Computed values

* Pt5Ni7 [C222]: DFT-PBEsol total moment μ_tot 5.87 μB per formula unit
* Li3CaCuTe3 [R3m]: r2SCAN+rVV10 total moment μ_tot 0.00 μB per formula unit
* NbOsP [Pnma]: DFT-r2SCAN total moment μ_tot 0.00 μB per formula unit
* Chevrel phase LiMo6S8: DFT-r2SCAN total moment μ_tot 0.00 μB per formula unit
* LiSrSb [Pnma]: r2SCAN+rVV10 total moment μ_tot 0.00 μB per formula unit
* Na2SiO2Te [P21]: DFT-r2SCAN total moment μ_tot 0.00 μB per formula unit
* LuOCl [Pmmn]: r2SCAN+D4 total moment μ_tot 0.00 μB per formula unit
* Mg7In5 [C2/m]: DFT-r2SCAN total moment μ_tot 0.00 μB per formula unit
* NaAlSiO4 [Pna21]: r2SCAN+rVV10 total moment μ_tot 0.00 μB per formula unit
* Ti4GeN3 [P63/mmc]: DFT-r2SCAN total moment μ_tot 0.00 μB per formula unit
* SCl4 [P-1]: r2SCAN+rVV10 total moment μ_tot 0.00 μB per formula unit
* Al2WO5 [P4/mmm]: DFT-r2SCAN total moment μ_tot 0.00 μB per formula unit
* Fe2Co7Ni [C2/m]: DFT-r2SCAN total moment μ_tot 19.15 μB per formula unit
* Na3Ba4CuTe4F4 [P-42m]: r2SCAN+rVV10 total moment μ_tot 0.00 μB per formula unit
* HoThCo4 [Pmmm]: DFT-r2SCAN (remark: 4f moments left out) total moment μ_tot 0.00 μB per formula unit
* AuTh2N2H [R3m]: r2SCAN+rVV10 total moment μ_tot 0.00 μB per formula unit